Calculated properties

formula  symmetry  theory  total magnetic moment [μB per formula unit]
TaNbO$_5$  Pnma, #62  r2SCAN+rVV10  0.00
In$_2$HfS$_3$  P2$_1$/m, #11  DFT-HSE06  0.00
K$_2$CaV$_4$O$_{12}$  P4/mmm, #123  PBE+U  0.00
LiMgCo2H6  P4/mmm  DFT-r2SCAN  0.00